Calculated properties

Calculations on orthorhombic V6Rh5Pt (#71) with DFT-r2SCAN yield a largest sphere-integrated spin magnetic moment of 1.14 Bohr magnetons and a stabilization energy of the best altermagnetic state over the best competing magnetic state of -13 meV per magnetic atom.

Calculations on Cs2NaP (P63/mmc) with DFT-PBEsol yield an electron effective mass m* of 0.17 m₀.